Calculated properties

With r2SCAN+rVV10, we obtain for AlNaF4 (Cmcm, #63) a magnetic moment of 0.00 μB/formula unit. Calculations on Ag3Sn4Se8 (C2/m) with r2SCAN yield a net magnetic moment per f.u. of 0.00 μ_B.